Simulation summary

At the r2SCAN+DMFT at 600 K level, Y2Ir2O7 in Fd-3m (double counting: following, kelvin: 600) shows a magnetic ions' share of the states at the poorer edge of the gap by DMFT, taken as 0 if there is no gap or a wide band sets it of 0.00 %. At the PBEsol+DMFT at 600 K with a fixed double counting level, As4Fe4Nb4Ta in I4/m (double counting: fixed, bands: pbesol, kelvin: 600) shows a magnetic ions' share of the states at the poorer edge of the gap by DMFT, taken as 0 if there is no gap or a wide band sets it of 0.00 %.